DFT results

BaTiO2S [Pm] by SevenNet-0 (machine-learned potential) -> unit-cell volume (Z = 1) 91.66 Å³
tetragonal SnSi$_2$ [No. 139] by MACE-MPA-0 (machine-learned potential) -> unit cell volume (6 atoms) 119.0 Å³
tetragonal CuGaBr$_4$ [No. 82] by r2SCAN-L (remark: doubtful: it relaxed to a cell whose proportions differ from the given one's by over 8%) -> volume of the unit cell (Z = 2) 348.1 Å³
rhombohedral Ca$_2$Zn$_{17}$ [No. 166] by r2SCAN meta-GGA -> cell volume (hexagonal axes, Z = 3) 898.9 Å³
orthorhombic Ru$_2$IrO$_5$ [No. 31] by r2SCAN meta-GGA -> cell volume 178.7 Å³, number of formula units Z 2, volume per atom 11.17 Å³
rhombohedral Pt$_2$H [No. 160] by r2SCAN+rVV10 -> volume of the conventional unit cell (hexagonal axes, 9 atoms) 103.5 Å³, volume per atom 11.50 Å³
orthorhombic Tb$_3$Au$_3$Ga$_8$ [No. 71] by r2SCAN meta-GGA -> unit cell volume 523.6 Å³, number of atoms in the cell 28
H-phase Ti$_2$CS by B3LYP -> volume of the conventional unit cell 101.4 Å³, number of atoms in the cell 8, volume per atom 12.68 Å³
In5P4As [I-4] by PET-OMat-S+D3(BJ) (machine-learned potential) -> volume of the unit cell 522.8 Å³, number of formula units Z 2
orthorhombic CoNiCuAl$_3$ [No. 38] by r2SCAN meta-GGA -> cell volume V (Z = 2) 143.0 Å³
Sr3MgIn [Cmcm] by r2SCAN meta-GGA -> volume of the conventional unit cell (20 atoms) 775.9 Å³
ScNiGe [Pnma] by r2SCAN+rVV10 -> cell volume V 183.0 Å³, number of atoms in the cell 12, volume per atom 15.25 Å³